Calculated properties

| Compound | Space group | Method | Remark | HSE06 mean altermagnetic band splitting [eV] |
|---|---|---|---|---|
| Cl$_9$Mn$_5$Te | P2$_1$/c | a study of an altermagnet's splitting in HSE06 (with r2SCAN+rVV10's k-mesh correction) | from a coarse k-mesh | 0.083 |